DFT results

Calculations on Sb₂SiS₄F₄ [C2] with r²SCAN+rVV10 yield a calculated Kane parameter Ep for the transition across the lowest direct bandgap of 1.11 eV.
With r²SCAN+rVV10, we obtain for RbZnSb [P6₃/mmc] a calculated Kane parameter Ep for the transition across the lowest direct bandgap of 10.38 eV.
With r²SCAN+rVV10, we obtain for rhombohedral cesium germanium iodide a calculated Kane parameter Ep for the transition across the lowest direct bandgap of 3.33 eV.
Calculations on hexagonal cadmium selenide (gap: G0W0, wavelength: 589, thickness: 500) with r²SCAN+rVV10 yield a calculated Kane parameter Ep for the transition across the lowest direct bandgap of 6.68 eV.
Calculations on KNbO₂ [P6̄m2] with DFT-r2SCAN yield a calculated Kane parameter Ep for the transition across the lowest direct bandgap of 2.77 eV.
With DFT-r2SCAN, we obtain for Ba₂TiSnO₆ [P4mm] a calculated Kane parameter Ep for the transition across the lowest direct bandgap of 0.00 eV.
Calculations on Cu₂ZrCl₆ [Cm] with r²SCAN+rVV10 yield a calculated Kane parameter Ep for the transition across the lowest direct bandgap of 0.05 eV.
Calculations on tungstenite (tungsten disulfide) [P6₃/mmc] (gap: HSE06, wavelength: 589, thickness: 500) with r²SCAN+D4 yield a calculated Kane parameter Ep for the transition across the lowest direct bandgap of 4.00 eV.